First-principles data

[r²SCAN+rVV10] OsO3F2 [P21/c], at 300 K: phonon thermal conductivity = 1.1 W/(m·K), κ_lat without phonon-isotope scattering = 1.1 W/(m·K), lattice thermal conductivity κL for 100 nm grains = 1.0 W/(m·K), lattice thermal diffusivity = 0.48 mm²/s, heat capacity at constant volume (Cv) = 2.40 MJ/(m³ K), mode-heat-capacity-weighted average anharmonic linewidth as a percentage of frequency = 3.7
[r²SCAN+U] Mg4VO5 [I4/m], at 600 K: phonon thermal conductivity = 15 W/(m·K), κ_lat without phonon-isotope scattering = 15 W/(m·K), lattice thermal conductivity κL for 100 nm grains = 10 W/(m·K), lattice thermal diffusivity = 3.7 mm²/s, heat capacity at constant volume (Cv) = 4.04 MJ/(m³ K), mode-heat-capacity-weighted average anharmonic linewidth as a percentage of frequency = 1.9